First-principles data

We ran DFT-r2SCAN on Mn₂VZn (space group No. 123) and found that its 3d orbital population per V atom (occupied states) is 4.0, its EF-referenced center of mass of the occupied V 3d partial DOS is -1.75 eV, its 3d orbital population per Mn atom (occupied states) is 5.7, its EF-referenced center of mass of the occupied Mn 3d partial DOS is -2.89 eV, its 3d orbital population per Zn atom (occupied states) is 9.9 and its EF-referenced center of mass of the occupied Zn 3d partial DOS is -7.48 eV.

We ran DFT-r2SCAN on CuNaO₃Ti (space group No. 62) and found that its 3d orbital population per Cu atom (occupied states) is 9.6, its band center ε_3d − E_VBM of occupied Cu states is -1.68 eV, its 3d orbital population per Ti atom (occupied states) is 2.0, its band center ε_3d − E_VBM of occupied Ti states is -4.44 eV, its 2p orbital population per O atom (occupied states) is 5.0 and its band center ε_2p − E_VBM of occupied O states is -3.86 eV.

When CoO₆RhTe (space group No. 163) is calculated with r²SCAN+U, the 3d orbital population per Co atom (occupied states) is 7.1, the EF-referenced center of mass of the occupied Co 3d partial DOS is -3.06 eV, the 4d orbital population per Rh atom (occupied states) is 7.0, the EF-referenced center of mass of the occupied Rh 4d partial DOS is -3.06 eV, the 5s orbital population per Te atom (occupied states) is 0.8 and the EF-referenced center of mass of the occupied Te 5s partial DOS is -10.26 eV.

When francisite-type BiCu₃IO₈Se₂ is calculated with r²SCAN+U+rVV10, the 6s orbital population per Bi atom (occupied states) is 1.8, the band center ε_6s − E_VBM of occupied Bi states is -8.89 eV, the 6p orbital population per Bi atom (occupied states) is 1.2, the band center ε_6p − E_VBM of occupied Bi states is -4.75 eV, the 3d orbital population per Cu atom (occupied states) is 9.2 and the band center ε_3d − E_VBM of occupied Cu states is -3.97 eV.

When Ca₃FeN₃ (space group No. 176) is calculated with DFT-r2SCAN, the 3d orbital population per Fe atom (occupied states) is 6.3, the EF-referenced center of mass of the occupied Fe 3d partial DOS is -3.85 eV, the 2p orbital population per N atom (occupied states) is 4.5 and the EF-referenced center of mass of the occupied N 2p partial DOS is -3.52 eV.

We ran r²SCAN+rVV10 on C₁₁H₁₃N₃O₃ (space group No. 4) and found that its 2p orbital population per N atom (occupied states) is 3.4 and its band center ε_2p − E_VBM of occupied N states is -3.73 eV.

We ran DFT-r2SCAN on Ga₃IrZr₃ (space group No. 63) and found that its 4p orbital population per Ga atom (occupied states) is 2.4 and its EF-referenced center of mass of the occupied Ga 4p partial DOS is -2.90 eV.

When Br₆CaNaSc (space group No. 163) is calculated with r²SCAN+rVV10, the 3d orbital population per Sc atom (occupied states) is 1.5, the 4p orbital population per Br atom (occupied states) is 5.6 and the band center ε_4p − E_VBM of occupied Br states is -1.42 eV.

We ran DFT-r2SCAN on Pd₂Rh₃Ta₃ (space group No. 47) and found that its 5d orbital population per Ta atom (occupied states) is 3.8, its EF-referenced center of mass of the occupied Ta 5d partial DOS is -2.90 eV, its 4d orbital population per Rh atom (occupied states) is 8.3, its EF-referenced center of mass of the occupied Rh 4d partial DOS is -3.11 eV, its 4d orbital population per Pd atom (occupied states) is 9.1 and its EF-referenced center of mass of the occupied Pd 4d partial DOS is -4.12 eV.

When C8H4Br6 (space group C2/c) is calculated with r²SCAN+rVV10, the 2p orbital population per C atom (occupied states) is 3.0, the 1s orbital population per H atom (occupied states) is 0.7, the band center ε_1s − E_VBM of occupied H states is -5.40 eV, the 4p orbital population per Br atom (occupied states) is 5.0 and the band center ε_4p − E_VBM of occupied Br states is -1.77 eV.

When GeLa₂Rh₃ (space group No. 166) is calculated with DFT-r2SCAN, the 5d orbital population per La atom (occupied states) is 2.2, the EF-referenced center of mass of the occupied La 5d partial DOS is -2.90 eV, the 4f orbital population per La atom (occupied states) is 0.3, the EF-referenced center of mass of the occupied La 4f partial DOS is -2.09 eV, the 4d orbital population per Rh atom (occupied states) is 8.3 and the EF-referenced center of mass of the occupied Rh 4d partial DOS is -2.59 eV.

We ran r²SCAN+rVV10 on PtC₁₀N₂H₈Cl₄ (space group No. 2) and found that its 2p orbital population per C atom (occupied states) is 2.7, its band center ε_2p − E_VBM of occupied C states is -5.70 eV, its 3p orbital population per Cl atom (occupied states) is 5.3 and its band center ε_3p − E_VBM of occupied Cl states is -2.90 eV.